| crystal | space group | theory | result |
|---|---|---|---|
| PaGeS$_4$ | I4$_1$/amd, No. 141 | r2SCAN | nearest-neighbour Ge–S distance 2.28 Å; nearest-neighbour Pa–S distance 2.75 Å |
| TiRhSi | P$\bar{6}$2m, No. 189 | r2SCAN | nearest-neighbour Rh–Si distance 2.39 Å; nearest-neighbour Ti–Si distance 2.65 Å |
| Li$_2$ReCl$_6$ | Pnnm, No. 58 | r2SCAN | nearest-neighbour Re–Cl distance 2.36 Å; nearest-neighbour Li–Cl distance 2.51 Å |
| ZrRuAl$_2$ | P4/mmm, No. 123 | r2SCAN | nearest-neighbour Ru–Al distance 2.56 Å; nearest-neighbour Zr–Al distance 3.01 Å |
| C$_{14}$H$_{14}$Zr | Cc, No. 9 | r2SCAN+rVV10 | nearest-neighbour C–H distance 1.08 Å; minimum C–C interatomic distance 1.25 Å; nearest-neighbour Zr–C distance 2.31 Å |
| Y$_5$Pd$_2$Al$_4$ | Pbam, No. 55 | r2SCAN | nearest-neighbour Pd–Al distance 2.79 Å; nearest-neighbour Y–Pd distance 2.84 Å; nearest-neighbour Y–Al distance 3.15 Å |
| LiCoGa$_5$ | P4/mmm, No. 123 | r2SCAN | nearest-neighbour Co–Ga distance 2.43 Å; minimum Ga–Ga interatomic distance 2.61 Å; nearest-neighbour Li–Ga distance 2.76 Å |
| CoPtNpO$_6$ | P$\bar{3}$1c, No. 163 | r2SCAN+U | nearest-neighbour Pt–O distance 2.02 Å; nearest-neighbour Np–O distance 2.08 Å; nearest-neighbour Co–O distance 2.10 Å |
| Ho$_2$FeGa$_8$ | P4/mmm, No. 123 | r2SCAN | nearest-neighbour Fe–Ga distance 2.47 Å; minimum Ga–Ga interatomic distance 2.61 Å; nearest-neighbour Ho–Ga distance 2.97 Å |
| Y$_3$Rh$_2$Ge$_7$ | Cmmm, No. 65 | r2SCAN | nearest-neighbour Rh–Ge distance 2.39 Å; nearest-neighbour Y–Ge distance 3.01 Å |
| C$_6$H$_{15}$NO$_2$ | P$\bar{1}$, No. 2 | r2SCAN+rVV10 | nearest-neighbour H–N distance 1.04 Å; nearest-neighbour C–H distance 1.09 Å; nearest-neighbour C–O distance 1.25 Å; nearest-neighbour C–N distance 1.51 Å |
| Y2CoGe3 | Cm | r2SCAN | nearest-neighbour Co–Ge distance 2.30 Å; nearest-neighbour Y–Ge distance 2.89 Å |